Computed values

Calculations on Ta<sub>8</sub>Rh intermetallic (I4/mmm) with r2SCAN yield an electron–phonon mass-enhancement parameter λ of 0.53, a percentage of the electron-phonon coupling constant λ from the three lowest branches of 22 %, a superconducting transition temperature of 1.3 K, a superconducting critical temperature T<sub>c</sub> (anisotropic calculation) of 1.4 K, a T<sub>c</sub>^McMillan of 1.5 K and an Allen–Dynes T<sub>c</sub> of 1.5 K.
Calculations on Ni2AuSn4 (R-3m) with PBEsol + spin-orbit coupling yield an electron–phonon mass-enhancement parameter λ of 0.30, a percentage of the electron-phonon coupling constant λ from the three lowest branches of 24 %, a superconducting transition temperature of 0.00 K, a superconducting critical temperature T<sub>c</sub> (anisotropic calculation) of 0.00 K, a Sommerfeld constant γ including the electron-phonon factor (1 + λ) of 8.6 mJ/(K² mol of formula units) and a DOS at E<sub>F</sub> summed over both spin channels of 0.40 per eV per atom.